Calculated properties

[anisotropic Eliashberg theory in r2SCAN] LiLa2Mg3 (space group R-3m): anisotropic Eliashberg T_c (r2SCAN) = 2.2 K